Simulation summary

| compound | symmetry | system | theory | remark | result |
|---|---|---|---|---|---|
| Mg8Ni2Rh | C2/m | - | r²SCAN | - | intraband plasma frequency 4.49 eV; Fermi velocity v_F (rms) 5.90 ×10⁵ m/s; product of electrical resistivity ρ and carrier mean free path λ 15.2 ×10⁻¹⁶ Ω m²; ω_p,min 4.08 eV; largest principal value of ω_p 4.69 eV; product of bulk resistivity and mean free path (ρ_0λ) along the optimal axis 13.9 ×10⁻¹⁶ Ω m² |
| NaBiGe2Cl8 | P-1 | - | r2SCAN+rVV10 | - | E_above_hull 35 meV/atom; E_coh per atom 3.07 eV per atom; ρ_calc 3.35 g/cm^3; ΔE_f with SOC -1.178 eV per atom |
| LaCuAs | P63/mmc | - | r²SCAN | - | DOS at E_F 0.77 per eV per atom |
| Li2Ca2BrCl5 | P1 | - | r²SCAN | - | mean Br–neighbor distance (4 nearest neighbors) 2.810 Å |
| silicon disulfide | P21/c | Cl on the S site (Cl_{S}), 4e site (0.25, 0.14, 0.49) | r2SCAN+rVV10 with HSE06 band edges | further charges may be stable | (-1/+1) defect level above the top of the valence band 2.55 eV; (-1/+1) defect level below the bottom of the conduction band 1.53 eV |
| Y5Rh2Ag | I4/mcm | - | r²SCAN | - | formation energy per atom -0.57 eV per atom |
| Ba4Hf3O10 | I4/mmm | - | r²SCAN | without LO-TO splitting | highest optical phonon frequency at Γ 709 cm-1 |
| Ta3Zn2N | P4132 | neutral Ta vacancy (V_{Ta}), Ta-rich regime | r²SCAN | - | energy of formation with atoms fixed at their unrelaxed positions 3.27 eV; change in total magnetic moment 0.0 μ_B |
| MgAu2Ge | P21/m | - | r²SCAN | - | formation energy per atom -0.23 eV per atom |
| Sr3PbHf4O12 | Pm | temperature: 300 | Boltzmann equation in PET-MAD, on a structure that the potential relaxed and DFT didn't | - | proportion of lattice thermal conductivity due to interband phonon tunnelling at room temperature (Boltzmann transport, machine-learned interatomic potential) 31.81 %; MLIP-BTE ratio of four-phonon to total scattering for heat-conducting modes at room temperature 6.3 %; MFP below which phonons contribute 50% of κ_lat at room temperature (ML potential, BTE) 2.6 nm; a-axis lattice thermal conductivity at room temperature (BTE, machine-learned potential) 2.23 W m⁻¹ K⁻¹; lattice thermal conductivity κ_b at room temperature from BTE calculations with an ML potential 1.87 W m⁻¹ K⁻¹; c-axis κ_lat at room temperature from Boltzmann transport with a machine-learned force field 2.30 W m⁻¹ K⁻¹ |
| Pd5TlP | P4/mmm | - | r²SCAN | - | a-axis resistivity at room temperature 17 μΩ cm; c-axis resistivity at room temperature 10 μΩ cm |
| digallium tritelluride(0 2 1) surface | Cc | - | r2SCAN+rVV10 | - | surface energy γ 0.49 J m⁻² |